Computed values

With DFT-LDA, we obtain for PbGeGa2F10 [C2] a calculated min. direct gap of 3.805 eV.

With r²SCAN+rVV10, we obtain for thallium difluorophosphate [No. 63] an energy above hull (E_hull) of 38 meV atom⁻¹, a cohesion energy of 4.53 eV/atom, a density of 5.23 g/cm³ and a ΔHf (incl. SOC) of -2.263 eV/atom.